DFT results

Calculations on Tl4La3YS8 in R-3m with r²SCAN+rVV10 yield an electrons per atom (filled shells, Tl 6s) of 1.9, a band centre from the valence band top (filled shells, Tl 6s) of -4.31 eV, an electrons per atom (filled shells, Tl 6p) of 0.9, an electrons per atom (filled shells, La 5d) of 1.7, an electrons per atom (filled shells, La 4f) of 0.2 and a band centre from the valence band top (filled shells, La 4f) of -1.67 eV. With r²SCAN+U, we obtain for Hg2PdNpO6 in C2/m an electrons per atom (filled shells, Np 5f) of 3.6, a band centre from the valence band top (filled shells, Np 5f) of -2.08 eV, an electrons per atom (filled shells, O 2p) of 4.7 and a band centre from the valence band top (filled shells, O 2p) of -3.17 eV.